Simulation summary

C4H10N4O2 (P-1) by r²SCAN+rVV10 => effective mass of holes at 6° to the ac-plane normal 2.8 mₑ, hole effective mass at 4 degrees from the crystallographic a direction 15 mₑ